{"formula": "Ba2CuSe3", "sg": "No. 71", "xc": "DFT (r2SCAN)", "mass per unit volume [g cm⁻³]": 5.25, "energy above the convex hull of competing phases [meV/atom]": 63, "E_coh [eV atom⁻¹]": 4.20, "density of states at the Fermi level [per eV per atom]": 0.12}
{"formula": "chalcopyrite BeSiN2", "sg": "I-42d", "xc": "r2SCAN+rVV10", "mass per unit volume [g cm⁻³]": 3.26, "energy above the convex hull of competing phases [meV/atom]": -148, "E_coh [eV atom⁻¹]": 6.03, "experiment": "BeSiN2 (wurtzite, P63mc): density 3.24 g/cm³ (calculated from lattice parameters, X-ray)"}
{"formula": "MgCoO2", "sg": "No. 11", "xc": "r2SCAN+U", "mass per unit volume [g cm⁻³]": 5.04, "energy above the convex hull of competing phases [meV/atom]": 4}
{"formula": "CsCuHfS3", "sg": "Cmcm", "xc": "DFT (r2SCAN)", "mass per unit volume [g cm⁻³]": 5.48, "energy above the convex hull of competing phases [meV/atom]": -87, "E_coh [eV atom⁻¹]": 4.79}
{"formula": "Ta4CuC", "sg": "No. 198", "xc": "DFT (r2SCAN)", "mass per unit volume [g cm⁻³]": 14.79, "energy above the convex hull of competing phases [meV/atom]": 181, "E_coh [eV atom⁻¹]": 7.39, "density of states at the Fermi level [per eV per atom]": 0.94}
{"formula": "MnGeO4", "sg": "No. 65", "xc": "r2SCAN+rVV10", "mass per unit volume [g cm⁻³]": 5.74, "energy above the convex hull of competing phases [meV/atom]": 5, "E_coh [eV atom⁻¹]": 5.12}
{"formula": "PbHg10TcSe4S8", "sg": "No. 1", "xc": "r2SCAN+rVV10", "mass per unit volume [g cm⁻³]": 7.49, "energy above the convex hull of competing phases [meV/atom]": 176, "E_coh [eV atom⁻¹]": 2.35}
{"formula": "TiTaC", "sg": "No. 62", "xc": "DFT (r2SCAN)", "mass per unit volume [g cm⁻³]": 9.92, "energy above the convex hull of competing phases [meV/atom]": 10, "E_coh [eV atom⁻¹]": 7.48, "density of states at the Fermi level [per eV per atom]": 0.48}
{"formula": "BaPd4Sn2", "sg": "No. 140", "xc": "DFT (r2SCAN)", "mass per unit volume [g cm⁻³]": 9.04, "energy above the convex hull of competing phases [meV/atom]": -4, "E_coh [eV atom⁻¹]": 4.21, "density of states at the Fermi level [per eV per atom]": 0.42}
{"formula": "Nb6AlSn", "sg": "No. 200", "xc": "DFT (r2SCAN)", "mass per unit volume [g cm⁻³]": 8.09, "bulk modulus (K) [GPa]": 166}
{"formula": "La3Mg4Sc", "sg": "No. 123", "xc": "DFT-PBEsol", "mass per unit volume [g cm⁻³]": 4.155, "mean nearest-neighbor separation [Å]": 3.278, "a-axis lattice constant [Å]": 3.790, "mean distance between the scandium site and the 8 closest atoms [Å]": 3.131}
{"formula": "SnMo2Se5", "sg": "No. 149", "xc": "r2SCAN+rVV10", "mass per unit volume [g cm⁻³]": 6.35, "energy above the convex hull of competing phases [meV/atom]": 32, "E_coh [eV atom⁻¹]": 4.28}